compound  symmetry  method  result
cesium tellurium bromide  P-3m1  r2SCAN+rVV10  volume of the unit cell (9 atoms) 321.2 Å³; volume per atom 35.69 Å³
Mn$_2$CuC  R-3m  PBEsol  unit cell volume (hexagonal axes) 125.5 Å³; number of formula units Z 3
Sc6GeTe5  P-62m  r2SCAN  unit-cell volume (Z = 1) 301.7 Å³
Aurivillius-phase strontium bismuth niobate  Cmc2$_1$  BEEF-vdW  unit-cell volume (56 atoms) 818.2 Å³